Computed values

With r2SCAN, we obtain for orthorhombic KGeNO (space group Pmmn, no. 59) a unit cell volume of 99.27 Å³ and a number of formula units Z of 2.
Calculations on tetragonal Cd4CCl4 (space group I4/mmm, no. 139) with SevenNet-l3i5 (machine-learned potential) yield a unit-cell volume (Z = 2) of 367.5 Å³.
With PBEsol, we obtain for monoclinic LaAlSiO5 (space group C2/c, no. 15) a unit cell volume of 364.5 Å³ and a number of formula units Z of 4.
Calculations on Ba2NiAs2 (space group Immm) with r2SCAN yield a unit cell volume of 263.8 Å³ and a number of formula units Z of 2.
With r²SCAN+rVV10, we obtain for orthorhombic LiInSb2 (space group Pca21, no. 29) a unit-cell volume of 453.6 Å³, a number of formula units Z of 4 and a volume per atom of 28.35 Å³.
Calculations on LiNbO3-type FeScO3 (space group R3c, no. 161) with r²SCAN+U yield a cell volume V (hexagonal axes) of 326.7 Å³ and a number of atoms in the cell of 30.
With PBEsol, we obtain for monoclinic Cs2Li3At5 (space group C2/m, no. 12) a cell volume V of 803.7 Å³ and a number of formula units Z of 2.
Calculations on trigonal BiMgSbO6 (space group P312, no. 149) with HSE06 yield a unit cell volume of 110.2 Å³ and a number of formula units Z of 1.
With HSE06+D3, we obtain for C9H5N (space group P-1) a unit-cell volume (Z = 2) of 343.5 Å³.
Calculations on trigonal Cd4SSeTe2 (space group P3m1, no. 156) with PET-OMat-S (machine-learned potential) yield a unit cell volume of 256.2 Å³, a number of formula units Z of 1 and a volume per atom of 32.03 Å³.
With r²SCAN+rVV10, we obtain for orthorhombic HgIn2Te4 (space group P212121, no. 19) a unit-cell volume of 985.9 Å³ and a number of formula units Z of 4.
Calculations on monoclinic BiAlSn6O16 (space group Cm, no. 8) with r2SCAN yield a unit-cell volume (48 atoms) of 570.2 Å³.
Calculations on orthorhombic MgCuAl (space group Imma, no. 74) with optB88-vdW yield a conventional cell volume of 190.2 Å³, a number of formula units Z of 4 and a volume per atom of 15.85 Å³.
Calculations on β-silicon carbide with SCAN yield a cell volume of 82.39 Å³ and a number of atoms in the cell of 8.
With PET-MAD-S 1.6 (machine-learned potential), we obtain for C11b Hf2Cu a unit cell volume (6 atoms) of 110.5 Å³.
With r2SCAN, we obtain for orthorhombic FeGaB (space group Cmcm, no. 63) a conventional cell volume (Z = 4) of 123.2 Å³.
Calculations on rhombohedral Sr2Au6Ga3 (space group R-3c, no. 167) with r2SCAN yield a unit cell volume (hexagonal axes) of 1366 Å³ and a number of formula units Z of 6.
Calculations on Ag2CoPb (space group Fm-3m) with PET-OMat-S (machine-learned potential) (remark: not the ground state) yield a cell volume of 305.4 Å³ and a number of formula units Z of 4.
Calculations on monoclinic Cs4CuAgP2 (space group C2/m, no. 12) with r2SCAN yield a unit cell volume (Z = 2) of 545.3 Å³.
With r²SCAN+rVV10, we obtain for triclinic BiNbSe4 (space group P-1, no. 2) a cell volume of 322.8 Å³ and a number of formula units Z of 2.
Calculations on tetragonal B4CO4 (space group I-4, no. 82) with HISS yield a cell volume V of 117.7 Å³ and a number of atoms in the cell of 18.
With r2SCAN, we obtain for Mg3ZnO4 (space group P3m1) a unit cell volume of 94.59 Å³ and a number of formula units Z of 1.
Calculations on hexagonal Ti17W16B32C17 (space group P-6m2, no. 187) with r2SCAN yield a cell volume V (Z = 1) of 761.0 Å³.
Calculations on tetragonal ordered Cd0.8Hg0.2Se (space group I-4, no. 82) with r2SCAN yield a cell volume V (20 atoms) of 579.7 Å³.
With r²SCAN+rVV10, we obtain for monoclinic Tl3CePm2S6 (space group C2/m, no. 12) a cell volume V of 660.5 Å³, a number of atoms in the cell of 24 and a volume per atom of 27.52 Å³.
With r2SCAN, we obtain for tetragonal Fe5Al4O2N3 (space group P-4m2, no. 115) a unit-cell volume of 161.1 Å³ and a number of formula units Z of 1.
With optPBE-vdW, we obtain for monoclinic InSe (indium monoselenide) (space group C2/m, no. 12) a unit-cell volume of 231.5 Å³, a number of formula units Z of 4 and a volume per atom of 28.93 Å³.
With rev-vdW-DF2, we obtain for trigonal HfP2O6F2 (space group P-3m1, no. 164) a cell volume V (Z = 1) of 150.0 Å³.
With EAM (force field), we obtain for monoclinic Co5Cu (space group Cm, no. 8) a cell volume of 134.8 Å³ and a number of atoms in the cell of 12.
With MACE-MPA-0 (machine-learned potential), we obtain for Ti2WCr2Mo (space group C2/m) a cell volume V of 183.5 Å³ and a number of formula units Z of 2.
Calculations on MoCo2Ni (space group Fmmm) with LDA yield a volume of the conventional unit cell of 176.1 Å³ and a number of atoms in the cell of 16.
Calculations on monoclinic Sn2S3Te (space group C2, no. 5) with PBEsol yield a volume of the conventional unit cell of 359.5 Å³ and a number of formula units Z of 2.